Within DFT (PBE), Cr6CSb2N (Fm-3m) (ISPIN = 1) is found to have a calculated density of 7.95 g/cm3, an E_coh of 4.27 eV atom⁻¹ and a total DOS at the Fermi energy of 1.50 per eV per atom.
Within DFT (r2SCAN), ZnCuY (Pnma) is found to have a calculated density of 6.50 g/cm3, an E_coh of 3.51 eV atom⁻¹ and a total DOS at the Fermi energy of 0.63 per eV per atom.